Computed values

When C26H8Br2F14N2O4 (P-1) is calculated with evGW0@r2SCAN, the calculated band gap is 3.88 eV.